Simulation summary

* CuRbS [P6₃/mmc], (112̄0) surface: r2SCAN γ_surf 0.27 J/m2